Simulation summary

VMnCo6 (Amm2); PBEsol+DMFT; Sommerfeld coefficient 41.448 mJ/(mol K²)
GeHgTe (P3m1); r2SCAN+rVV10; ΔE$_{hull}$ 131 meV/atom; E$_{coh}$ per atom 2.41 eV atom⁻¹; electronic density of states at the Fermi level N(E$_F$) 0.21 per eV per atom; bare linear specific-heat coefficient γ$_b$ 1.53 mJ/(mol K²); mass per unit volume 8.21 g/cm^3; formation energy per atom including spin-orbit coupling 0.031 eV atom⁻¹
AlIrMg$_2$ (P6$_3$/mmc); r²SCAN; ΔE$_{hull}$ 0.0 meV/atom; E$_{coh}$ per atom 4.10 eV atom⁻¹; electronic density of states at the Fermi level N(E$_F$) 0.58 per eV per atom; bare linear specific-heat coefficient γ$_b$ 5.48 mJ/(mol K²); mass per unit volume 6.39 g/cm^3; formation energy per atom including spin-orbit coupling -0.557 eV atom⁻¹
Ni2SeS3 (P-3m1); PBEsol+DMFT; Sommerfeld coefficient 7.794 mJ/(mol K²)
CaGaRhSr (R3m); PBEsol+DMFT; Sommerfeld coefficient 7.148 mJ/(mol K²)
NbW$_3$ (Fm-3m); PBEsol+DMFT; Sommerfeld coefficient 3.672 mJ/(mol K²)
thiospinel CoRh$_2$S$_4$; r²SCAN; V(300 K) 17.04 Å^3/atom; density at 300 K 5.47 g/cm^3; static bulk modulus B$_0$ 106 GPa; modulus of hydrostatic compression at a temperature of 0 K 104 GPa; modulus of hydrostatic compression at a temperature of 300 K 103 GPa; Cp at 300 K 154.0 J/(mol K)
In$_3$La$_2$Sr (P4/mmm); r²SCAN; ΔE$_{hull}$ 31 meV/atom; E$_{coh}$ per atom 3.41 eV atom⁻¹; electronic density of states at the Fermi level N(E$_F$) 0.55 per eV per atom; bare linear specific-heat coefficient γ$_b$ 7.86 mJ/(mol K²); mass per unit volume 6.17 g/cm^3
GaNiTa (Cmcm); PBEsol+DMFT; Sommerfeld coefficient 3.174 mJ/(mol K²)
As$_2$Pd$_7$Pm (Fm-3m); a learned potential, quasi-harmonic to first order, at constant pressure, on a structure that the potential relaxed and DFT didn't; C$_p$ at 300 K (MLIP) 249 J/(mol K)
O$_2$Sb (R3m); r2SCAN, harmonic; upper-to-lower edge frequency ratio of the lowest phonon band gap (r2SCAN, 1 if no gap) 1.02; r2SCAN zero-point vibrational energy 65.4 meV/atom; r²SCAN-calculated S$_{vib}$ at 298 K 2.63 k_B per atom [measured: Sb2O4 (cervantite, Pna21): standard entropy 126.9 J/(mol K) (298.15 K)]
Pd14CuTe (Amm2); r²SCAN; ΔE$_{hull}$ 35 meV/atom; E$_{coh}$ per atom 4.03 eV atom⁻¹; electronic density of states at the Fermi level N(E$_F$) 1.15 per eV per atom; bare linear specific-heat coefficient γ$_b$ 43.5 mJ/(mol K²); mass per unit volume 11.52 g/cm^3; formation energy per atom including spin-orbit coupling -0.056 eV atom⁻¹
Co$_7$Sn (Fm-3m); PBEsol+DMFT; Sommerfeld coefficient 83.52 mJ/(mol K²)
Mg$_{14}$MnO$_{16}$Zn (Pmmm); r2SCAN+U; C$_V$ at 50 K 22 J/(mol K); C$_V$ at 100 K 150 J/(mol K); C$_V$ at 200 K 448 J/(mol K); C$_V$ at 298 K 602 J/(mol K); C$_V$ at 600 K 739 J/(mol K); C$_V$ at 1000 K 778 J/(mol K)
Cu$_3$Rh (C2/m); r²SCAN; ΔE$_{hull}$ 37 meV/atom; E$_{coh}$ per atom 4.24 eV atom⁻¹; electronic density of states at the Fermi level N(E$_F$) 0.52 per eV per atom; bare linear specific-heat coefficient γ$_b$ 4.92 mJ/(mol K²); mass per unit volume 10.01 g/cm^3
FeSiY (P4/nmm); PBEsol+DMFT; Sommerfeld coefficient 7.128 mJ/(mol K²)
Au$_3$Sn$_6$Sr$_2$ (P-62m); r²SCAN; ΔE$_{hull}$ 77 meV/atom; E$_{coh}$ per atom 3.45 eV atom⁻¹; electronic density of states at the Fermi level N(E$_F$) 0.35 per eV per atom; bare linear specific-heat coefficient γ$_b$ 9.1 mJ/(mol K²); mass per unit volume 8.25 g/cm^3; formation energy per atom including spin-orbit coupling -0.420 eV atom⁻¹
a-In$_{32.4}$Ga$_{7.6}$O$_{60}$; r2SCAN+rVV10 (remark: a learned potential made the glass); vibrational entropy at 300 K 2.65 k_B per atom; ZPE 61.7 meV/atom
GeTaTi (P4/nmm); PBEsol+DMFT; Sommerfeld coefficient 4.908 mJ/(mol K²)
rock salt HRb; PET-OMAD-S (machine-learned potential) (remark: doubtful); mean coefficient of linear thermal expansion at T = 300 K 31.78 10⁻⁶/K; Grüneisen γ(300 K) 1.069; constant-pressure heat capacity (Cp) at 300 K 39.90 J/(mol K); entropy at 298.15 K 64.90 J/(mol K)
Fe$_2$Ge$_3$Y$_3$ (Cmcm); r²SCAN; ΔE$_{hull}$ 77 meV/atom; E$_{coh}$ per atom 4.82 eV atom⁻¹; electronic density of states at the Fermi level N(E$_F$) 0.46 per eV per atom; bare linear specific-heat coefficient γ$_b$ 8.72 mJ/(mol K²); mass per unit volume 6.24 g/cm^3
HfMoTe$_6$V (P3m1); PBEsol+DMFT; Sommerfeld coefficient 23.346 mJ/(mol K²)
N$_2$SnTi$_3$ (P6$_3$/mmc); r2SCAN, harmonic, at constant volume; constant-volume heat capacity at 298 K (r2SCAN, harmonic approximation) 121.8 J/(mol K)
La2Ir5Si4 (Fmmm); r²SCAN; ΔE$_{hull}$ 89 meV/atom; E$_{coh}$ per atom 6.64 eV atom⁻¹; electronic density of states at the Fermi level N(E$_F$) 0.44 per eV per atom; bare linear specific-heat coefficient γ$_b$ 11.3 mJ/(mol K²); mass per unit volume 11.42 g/cm^3; formation energy per atom including spin-orbit coupling -0.968 eV atom⁻¹